* rhombohedral rubidium bismuth fluoride (RbBiF6) [R-3]: r²SCAN+SOC unit-cell volume (hexagonal axes) 401.4 Å³, number of atoms in the cell 24
* (HBr)2(Se2Br2) [P1]: r²SCAN+rVV10 unit-cell volume (8 atoms) 225.4 Å³, volume per atom 28.18 Å³
* Y3CuSe6 [P-1]: r2SCAN unit-cell volume 253.0 Å³, number of atoms in the cell 10
* tetragonal AuPt2Zn intermetallic [I-4m2]: LDA unit-cell volume 118.9 Å³, number of atoms in the cell 8
* monoclinic Ti2Ta2Mo3 intermetallic [C2/m]: r2SCAN unit-cell volume (Z = 2) 230.6 Å³
* monoclinic barium strontium carbide (Ba2Sr4C9) [C2/m]: r2SCAN unit-cell volume 551.1 Å³, number of atoms in the cell 30
* trigonal S4Se4Sn3Zr [P3m1]: PET-MAD-S 1.6+D3(BJ) (machine-learned potential) unit-cell volume (Z = 1) 292.8 Å³
* rhombohedral AsSn2Te [R3m]: r2SCAN unit-cell volume (hexagonal axes, 12 atoms) 346.4 Å³, volume per atom 28.87 Å³
* monoclinic lead chloride (PbCl2) [P21/m]: HSE06 unit-cell volume (Z = 2) 182.2 Å³, volume per atom 30.37 Å³
* monoclinic As6BiGa9Ge2 [C2]: r2SCAN unit-cell volume (72 atoms) 1709 Å³
* AlGa2P3 [Cc]: LDA unit-cell volume 474.2 Å³, number of atoms in the cell 24
* tetragonal HfTiZr6Pd4 intermetallic [I4mm]: r2SCAN unit-cell volume (24 atoms) 466.9 Å³, volume per atom 19.45 Å³